At the HISS level, AlGa$_{2}$InP$_{4}$ (R3m) shows a calculated band gap of 2.28 eV.
At the r2SCAN+rVV10 level, C$_{7}$H$_{8}$IN (P2$_{1}$2$_{1}$2$_{1}$) shows a calculated band gap of 3.36 eV.
At the HSE06 level, V$_{11}$Ti$_{2}$Ga$_{11}$O$_{48}$ (P1) shows a calculated band gap of 3.24 eV.
According to r²SCAN, HfBa$_{3}$O$_{5}$ (C2/m) has a calculated band gap of 2.67 eV.
At the HSE06+D3 level, a 2D sheet of AlInS$_{2}$Se (Cmc2$_{1}$) (2-layer) shows a calculated band gap of 2.89 eV.
According to WC, Al$_{2}$GaLa$_{2}$Ge (P$\bar{6}$m2) ((0001) biaxial strain, ε = +1%) has a calculated band gap of 0.00 eV.
According to HSE06, AlCuZr$_{2}$ (P4/mmm) has a calculated band gap of 0.00 eV.
According to HSE06, Sr3As2O (Pbam) has a calculated band gap of 1.34 eV.
At the LDA level, HfZrSSe3 (P1) shows a calculated band gap of 0.37 eV.
At the HSE06 level, K2H(BH4) (Imm2) shows a calculated band gap of 4.90 eV.
At the HSE06 level, CaCrSi2O6 (Pbca) shows a calculated band gap of 3.99 eV.
At the HSE06 level, V$_{2}$S$_{3}$ (C2/c) shows a calculated band gap of 0.00 eV.
According to r2SCAN+rVV10, LiFrI$_{2}$ (P4/nmm) has a calculated band gap of 4.02 eV.
According to HSE06, MnAgO$_{3}$ (Cmmm) has a calculated band gap of 0.00 eV.
At the HSE06 level, Li2CaGeSe2S2 (Fmm2) shows a calculated band gap of 2.65 eV.
At the HSE06 level, the (100) surface of Nb2Te3 (C2/m) (6.2 Å film) shows a calculated band gap of 0.00 eV.